Simulation summary

ZnLaPO (R-3m, #166), -3% uniaxial deformation along [11-20]; r2SCAN+D3(BJ); strain energy per atom: 8.047 meV per atom; uniaxial stress (tension positive): -4.724 GPa
Ba₂Ge₂Te₅ (Pna2₁, #33), Ge vacancy defect (VGe), Wyckoff site 4a, x = 0.06, y = 0.52, z = 0.36; r2SCAN+rVV10 with HSE06 band edges (remark: further charges may be stable); zero-phonon line (ZPL) for electron capture at q = +2: 0.84 eV; Franck–Condon shift for electron capture at charge +2: 0.53 eV; mean phonon energy E_ph for capture of an electron by the +2 charge state: 5 meV; lower limit on the Huang–Rhys factor for electron capture by a center of charge +2: 97.1; classical barrier for nonradiative electron capture in the +2 charge state: 0.05 eV
Y3In5O12 (Ia-3d); DFT-r2SCAN; average volume per atom: 13.7 Å^3/atom
Bi2O3 (R-3c); DFT-r2SCAN; occupation n_6s per Bi atom: 1.7; VBM-referenced center of mass of the occupied Bi 6s partial DOS: -8.79 eV; occupation n_6p per Bi atom: 1.4; VBM-referenced center of mass of the occupied Bi 6p partial DOS: -3.84 eV; occupation n_2p per O atom: 5.0; VBM-referenced center of mass of the occupied O 2p partial DOS: -2.76 eV
Sr₂LiGe₆ (Amm2, #38); DFT-r2SCAN; average volume per atom: 22.4 Å^3/atom
Sn₅Ge₄Si₃ (P3m1, #156); PET-MAD-S 1.6 (machine-learned potential); wavenumber of the lowest-lying optical phonon at the Brillouin zone centre (negative if imaginary): 25.31 cm^-1
Ga₂Li₂ScCa (P-3m1, #164), using the CaScCu₂Ga₂ cell parameters; DFT (LDA); density of states within about 0.2 eV of the Fermi energy: 0.615 states/eV per atom
YPd5Si (P4/mmm); DFT-r2SCAN; shear modulus μ: 60.1 GPa; Young's modulus of elasticity: 160 GPa; Poisson's coefficient ν: 0.33; ρ: 9.44 g cm⁻³; bulk modulus B: 154 GPa; A_U: 0.48
La2PdAu (P21/m); DFT-r2SCAN; absorption cross section per unit volume of a small sphere in water from 400 to 700 nm: 24 μm²/μm³; absorption cross section per unit volume of a small sphere in water from 700 to 1350 nm: 7.1 μm²/μm³
NbSr₂O₃N (Cmcm, #63); DFT-r2SCAN; formation energy from the elements: -2.70 eV per atom
InZn₂AgTe₄ (I-42m, #121), F at the Te position (FTe), at the allowed chemical potentials that minimize its formation energy; r2SCAN+rVV10 with HSE06 band edges; charge-state +1 formation energy (E_F at the VB maximum): 1.07 eV; charge-state 0 formation energy (E_F at the VB maximum): 2.16 eV; charge-state -1 formation energy (E_F at the VB maximum): 2.49 eV
OsSbS (P21/c), (010) surface; r2SCAN+rVV10; γ_surf: 1.49 J/m2
Ca5S4Se (C2/m); DFT-HSE06 (remark: doubtful); effective mass of electrons: 0.40 m_e
Ni₅Zr₃ (P4/mmm, #123); DFT-r2SCAN; bare plasma frequency ω_pl: 3.47 eV; rms band velocity at the Fermi level: 3.47 ×10⁵ m/s; ρλ: 15.7 ×10⁻¹⁶ Ω m²; minimum plasma frequency: 2.75 eV; Drude plasma energy (maximum over directions): 3.78 eV; ρλ product along the best axis: 13.3 ×10⁻¹⁶ Ω m²
Al₂Rb₂Si₃O₁₀ (Fdd2, #43); r2SCAN shifted to the HSE06 gap; refractive index in the long-wavelength limit: 1.52; high-frequency dielectric constant ε_∞: 2.30; n at 589 nm: 1.53; optical anisotropy Δn in the long-wavelength limit: 0.004; Δn at 589 nm: 0.004; reciprocal dispersive power: 78
tetragonal CoPt (101) on cubic SiC₂N₄ (111); r2SCAN+rVV10; closest atomic contact across the interface: 1.99 angstrom
TaCrSr₂O₆ (P4/mcc, #124); r2SCANh (remark: not the ground state); largest local magnetic moment (spin contribution): 2.802 μ_B; optical transition energy (median): 9.007 eV
Ba₄O₂TeSe (Amm2, #38); DFT-HSE06; computed band gap: 2.51 eV
GaPt₅Sc₂ (Cmmm, #65), (221) facet; the study of adsorption in HSE06 (starting from r2SCAN's structures); ΔE_ads(CO) at the HSE06 level: -1.397 eV
IrZr (Cmcm, #63), (151) facet; DFT-r2SCAN; vacuum work function: 3.98 eV
AuPd₁₂La₄ (Im-3m, #229); DFT-r2SCAN; reflectance dip wavelength: 690 nm; R at the reflectance dip: 42 %
K11In6Bi9 (P-1); r2SCAN+rVV10; occupation n_3p per K atom: 6.0; VBM-referenced center of mass of the occupied K 3p partial DOS: -14.93 eV; occupation n_5s per In atom: 1.2; VBM-referenced center of mass of the occupied In 5s partial DOS: -5.26 eV; occupation n_5p per In atom: 1.9; occupation n_6s per Bi atom: 1.7
Al₃Ga₅Se₅S₃ (P3m1, #156), pressure: 1.5 GPa; r2SCAN+D3(BJ); hole effective mass (harmonic mean over directions): 0.488 m_e
Zn₅Zr₆Mg (Immm, #71); DFT-r2SCAN; absorption cross section per unit volume of a small sphere in water from 400 to 700 nm: 13 μm²/μm³; absorption cross section per unit volume of a small sphere in water from 700 to 1350 nm: 4.5 μm²/μm³
Ti4ZnN2 (R-3m); DFT-r2SCAN (remark: the magnetic order is undecided); maximum local moment m_max: 0.11 μ_B; magnetization: 0.07 T; Fermi-level spin polarization magnitude: 15 %; ferromagnetic stabilization energy relative to the lowest competing magnetic order: 1 meV per magnetic atom
ErV4Al8 (I4/mmm); Meep, on r2SCAN; extinction ratio of the wire-grid polariser at a wavelength of 193 nm: 19.5 dB; wire-grid transmittance T at λ = 193 nm: 35 %
Pm-3m VIr3(100) on P-43m Cu3VS4(100), fit 2; r2SCAN+rVV10 (remark: this method failed a lab check: work of separation); interface separation energy: 2.25 J/m2
In₂NiGeO₆ (R3, #146); r2SCAN+U; valence-band hole effective mass within the ab plane: 6.0 m_e; c-axis hole effective mass: 5.3 m_e
TiVGaN (P-3m1), (10-10) surface; DFT-r2SCAN; γ_surf: 1.68 J/m2
Mo₂ScNa₃O₆ (C2/m, #12); r2SCAN+U shifted to the HSE06 gap; absorption threshold for vertical transitions at α = 1 μm⁻¹: 3.81 eV; computed excess of the optical onset over the energy gap: 0.22 eV; absorption threshold for vertical transitions at α = 10 μm⁻¹: 3.87 eV; α at 589 nm (direct transitions only): 0.00 per μm; ideal solar conversion efficiency of a 0.5 micron thick PV cell without phonon-assisted absorption: 0.3 %
jeppeite (K2Ti6O13) (C2/m); DFT-r2SCAN; compression modulus: 128 GPa
Ti₉Mg₇N₁₆ (P-42m, #111); DFT-r2SCAN; formation energy from the elements: -1.59 eV per atom